Calculated properties

## Ga₄AlP₂As₃ [#8]
PBEsol results
cell volume: 433.1 Å³
number of formula units Z: 2
volume per atom: 21.66 Å³

## AgLaTe₂ [#166]
PET-OMat-S+D3(BJ) (machine-learned potential) results
cell volume (hexagonal axes, Z = 3): 362.6 Å³
volume per atom: 30.22 Å³

## CdSiBi₂ [#122]
AM05 results
cell volume: 541.3 Å³
number of atoms in the cell: 16

## Fr4NaAg3S4 [C2/m]
PBEsol results
cell volume: 815.7 Å³
number of atoms in the cell: 24